With PET-MAD-S 1.6+D3(BJ) (machine-learned potential), we obtain for Rb2Li2ZrS4 (space group C222) (remark: without LO-TO splitting) an ω_max(Γ) of 464 cm^-1.
Calculations on Cr2Pd9Sn (space group P4/mmm) with r2SCAN yield an avg. Bader vol. (Cr) of 10.8 Å3, an avg. Bader vol. (Pd) of 16.1 Å3 and an avg. Bader vol. (Sn) of 15.2 Å3.
Calculations on Ni2GaO2(BO3) (space group Pbam) with HSE06 yield a highest Ni on-site moment magnitude within atom-centered spheres of 1.71 Bohr magnetons and a highest O on-site moment magnitude within atom-centered spheres of 0.12 Bohr magnetons.
Calculations on PNSe (space group I212121) with LDA yield a heat of formation of -0.1 eV atom⁻¹.
With r²SCAN+rVV10, we obtain for SnTe2 (space group P63mc) a ħω_p (intraband, unscreened) of 2.23 eV, a lowest bare plasma energy over all polarisations of 2.09 eV, a ħω of the lowest plasmon of 15.78 eV, a LSPR quality factor −ε′/ε″ (λ = 633 nm) of 0.00, a fraction of incident sunlight absorbed by an opaque specimen of 52 % and a luminous transmittance of a 10 nm thick film of 41 %.
With LDA, we obtain for MnAu2Ga (space group Fm-3m) (under uniaxial strain of +2.4% in the [110] direction) a net magnetization of 1.0 μB per atom.
Calculations on ottemannite Sn2S3 with HSE06 + spin-orbit coupling yield an undoped electrical conductivity over relaxation time at 600 K of 8.9e-05 ×10¹⁸ per Ω m s and an undoped electrical conductivity over relaxation time at 900 K of 0.0079 ×10¹⁸ per Ω m s.
Calculations on C12H18Cd3N12O2S4 (space group P-1) with r²SCAN+rVV10 yield a second-order elastic constant C45 of 2.4 GPa, a second-order elastic constant C46 of -2.2 GPa and a second-order elastic constant C56 of 1.1 GPa.
Calculations on Nb14MoZn (space group P4/mmm) with r2SCAN yield an imaginary dielectric function ε_2 (interband only) at 0.5 eV of 115, an imaginary dielectric function ε_2 (interband only) at 0.75 eV of 83, an imaginary dielectric function ε_2 (interband only) at 1 eV of 58, an imaginary dielectric function ε_2 (interband only) at 1.25 eV of 41, an imaginary dielectric function ε_2 (interband only) at 1.5 eV of 37 and an imaginary dielectric function ε_2 (interband only) at 2 eV of 25.
Calculations on D022 NbAl3 with SCAN+rVV10 yield an atomic volume of 16 Å³ per atom.
Calculations on YFe2Al2C (space group P4/mmm) with PBEsol yield a ρ of 5.52 g/cm^3, an energy relative to the most stable decomposition products of 38 meV/atom and a N(E_F) of 0.49 per eV per atom.
Calculations on CoZn3 (space group I4/mmm) with PET-OMat-S (machine-learned potential) yield a frequency of the lowest Γ-point optical mode (negative values denote imaginary frequencies) of 126.4 cm^-1.
With DD-RSH-CAM, we obtain for Ba vacancy in Ba2(BO3)Br (space group P-3m1) (site 2d at 1/3 2/3 0.07) a charge-state transition level (0/−) under the CBM of 5.68 eV, a charge-state transition level (−/2−) referenced to the VBM of 2.33 eV and a charge-state transition level (−/2−) under the CBM of 4.54 eV.
With r2SCAN, we obtain for Y2Zn2InAl (space group Cm) a calculated energy band gap of 0.0 eV.
With r2SCAN, we obtain for YTi2Rh4Al (space group R-3m) a reflectance at a wavelength of 450 nm of 44 %, a reflectance at a wavelength of 550 nm of 51 %, a reflectance at a wavelength of 633 nm of 52 % and a reflectance at a wavelength of 650 nm of 54 %.
With PBEsol, we obtain for NaBrI6 (space group R-3m) a heat of formation of -0.6 eV atom⁻¹.
With r²SCAN + spin-orbit coupling, we obtain for p-type carriers in SrAl2Si2O8 (space group P-3c1) a thermoelectric power (TEP) at 900 K with doping of 1e+18 per cubic centimetre of 807 μV K⁻¹, a thermoelectric power (TEP) at 900 K with doping of 1e+19 per cubic centimetre of 609 μV K⁻¹, a thermoelectric power (TEP) at 900 K with doping of 1e+20 per cubic centimetre of 410 μV K⁻¹ and a thermoelectric power (TEP) at 900 K with doping of 1e+21 per cubic centimetre of 214 μV K⁻¹.
Calculations on AgNb3O8 (space group Ibam) with r2SCAN yield a phononic thermal conductivity κ_ph parallel to the crystallographic a axis at room temperature from the BTE at the r2SCAN level of 2.37 W/m·K, a κ_L along b at room temperature (r2SCAN, phonon BTE) of 2.14 W/m·K, a lattice thermal conductivity along the c axis at room temperature (BTE, r2SCAN) of 1.90 W/m·K, a thermal-conductivity-weighted median phonon mean free path at room temperature from r2SCAN BTE calculations of 1.8 nm, an average lattice thermal conductivity κ_L at room temperature without isotope scattering (Boltzmann transport equation, r2SCAN) of 2.14 W/m·K and a r2SCAN BTE 4ph share of heat-carrying phonon scattering at room temperature of 11.3 %.
With r²SCAN+U+rVV10, we obtain for Rb2CaMnI6 (space group R-3) an atomic volume of 41 Å³ per atom.
With r2SCAN, we obtain for TiPt8Zn2 (space group C2/m) a partial DOS of Ti 3d states at E_F per eV and Ti atom of 1.05, a partial DOS of Pt 5d states at E_F per eV and Pt atom of 0.90 and a partial DOS of Zn 3d states at E_F per eV and Zn atom of 0.016.
Calculations on the (100) surface of KInTe2 (space group I4/mcm) (8.6 Å film) with PET-OMAD-S (machine-learned potential) yield a surface energy of 0.2 J/m².
Calculations on the (112) surface plane of Ag2MgSnS4 (space group I-4) (terminated by half a plane of S over Ag2MgSn, from the bulk band edges) with r2SCAN yield a conduction band minimum below the vacuum level of 5.8 eV.
With r²SCAN shifted to the HSE06 gap, we obtain for FrH2AsO4 (space group Fdd2) an optical absorption edge at 1 μm⁻¹ (direct transitions only) of 6.17 eV, a calculated E_onset − E_g of 0.38 eV, an optical absorption edge at 10 μm⁻¹ (direct transitions only) of 7.08 eV, a direct optical absorption coefficient α at λ = 589 nm of 0.00 per μm and an ideal solar cell efficiency for a 0.5 μm thick absorber with direct absorption only of 0.0 %.
Calculations on RbTlF4 (space group Pbcm) with r2SCAN yield a pressure coefficient of the band gap dE_g/dP of 26.6 meV/GPa, a calculated change in band gap per unit volumetric strain of -0.92 eV, a calculated change in the smallest direct energy gap per unit volumetric strain of -0.96 eV and an inverse volume compressibility of 34.5 GPa.